DFT results

[r2SCAN] Sr2Mg3Si4 (No. 12): colour CIELAB (L*) = 72, colour CIELAB (a*) = 0.00, colour CIELAB (b*) = -2, colour CIELAB (C*) = 2